DFT results

1. monoclinic Rb₂BaSn₂Te₄ [C2/m]: r²SCAN+rVV10 shortest Sn–Te bond length 2.85 Å, shortest Ba–Te bond length 3.42 Å, shortest Rb–Sn bond length 3.69 Å
2. cubic CoInCr₄Se₈ [F4̄3m], T/K = 600: DFT-r2SCAN (remark: metallic, and in good metals electrons carry most of the heat; the lattice part leaves out scattering by electrons, so may be too high) lattice heat conductivity 1.1 W/mK, isotope-pure lattice thermal conductivity (LTC) 1.1 W/mK, κ_L at 100 nm grain size 0.95 W/mK, lattice thermal diffusivity 0.59 mm²/s, constant-volume heat capacity 1.89 MJ/(m³ K), anharmonic phonon linewidth as a percentage of phonon frequency (weighted by heat capacity) 3.9
3. tetragonal La₂CoAgIn [P4/mmm]: DFT-r2SCAN enthalpy of formation -0.2 eV per atom
4. In(101)/calcium hexaboride-type LaB₆(111) interface: r²SCAN+rVV10 work of separation (WoS) 0.95 J/m², effective work of adhesion min(W_sep, 2γ_metal) 0.95 J/m², equilibrium contact angle 34 degrees, interfacial spacing d 2.43 Å